compound, space group, case, theory, remark, result
orthorhombic Sr3GaAlSi2, No. 44, -, r2SCAN meta-GGA, -, elastic constant C44 30.0 GPa; elastic constant C55 31.7 GPa; elastic constant C66 38.4 GPa
monoclinic CdZn2S3, No. 9, S_{i} center, r²SCAN with HSE06 band edges, -, "zero-phonon line energy E_ZPL for capture of an electron by the defect with charge +1 2.19 eV; Franck–Condon shift for electron capture at charge +1 0.40 eV; mean phonon energy ħω for electron capture at q = +1 34 meV; lower bound on the electron–phonon coupling strength (Huang–Rhys S) for electron capture at defect charge +1 11.7; classical NMP barrier (e⁻ capture, initial charge state +1) 1.99 eV; photoluminescence peak energy for radiative recombination of a conduction-band electron with the defect in charge state +1 1.79 eV"
Sc2Se3, R-3m, at 600 K, r²SCAN+rVV10, -, lattice heat conductivity 2.6 W/mK; isotopically pure κ_ph 2.6 W/mK; κ_lat (grain size 100 nm) 2.1 W/mK; phononic thermal diffusivity 1.5 mm²/s; ρc_v 1.69 MJ/(m³ K); anharmonic phonon linewidth as a percentage of phonon frequency (weighted by heat capacity) 3.4
orthorhombic ordered Sr0.75Ca0.25O, No. 44, "temperature: 300, mass of: Sr, mass: 24.3", "Boltzmann equation in r²SCAN, with Sr's mass set to 24.3", -, "coherence fraction κ_C/(κ_P + κ_C) at 300 K from r2SCAN BTE calculations with one element's mass modified 3.00 %; Γ_4ph/Γ_total of heat-carrying phonons at 300 K (r2SCAN, BTE, mass of one element changed) 9.0 %; κ-weighted median phonon MFP at 300 K with mass substitution on one element (Boltzmann transport, r2SCAN meta-GGA) 53.3 nm; a-axis lattice thermal conductivity κ_lat at 300 K with mass substitution on one element (r2SCAN, phonon BTE) 15.81 W/mK; b-axis lattice thermal conductivity at 300 K (BTE, r2SCAN) with the atomic mass of one element changed 25.00 W/mK; phonon thermal conductivity in the c direction at 300 K from the BTE with r2SCAN force constants and one element assigned a different mass 14.61 W/mK"
L12 FePd3, -, -, r²SCAN+DMFT at 600 K with a fixed double counting, -, magnetic-ion share of the DMFT DOS at the gap edge where that share is smaller (0 if gapless or if a wide band sets the gap) 0.00 %
monoclinic Pd3Pt3Cu4, No. 13, 2 + 2 superlattice, rMS-RPBEl, doubtful: it includes the strain energy of another functional's geometry, formation energy per atom -0.1 eV/atom
tetragonal Ag2PuCl6, No. 136, -, r²SCAN+U, -, E_hull 3 meV atom⁻¹; density ρ 4.61 g cm⁻³
rhombohedral Ca2ZnMoO6, No. 146, -, r²SCAN shifted to the HSE06 gap, -, lowest photon energy with direct absorption coefficient α_dir ≥ 1 μm⁻¹ 3.89 eV; theoretical onset energy in excess of the band gap E_g 0.00 eV; lowest photon energy with direct absorption coefficient α_dir ≥ 10 μm⁻¹ 3.98 eV; optical absorption coefficient for vertical transitions at a wavelength of 589 nm 0.00 per μm; maximum theoretical PV efficiency for a 0.5-micrometer-thick absorber (direct absorption only) 0.1 %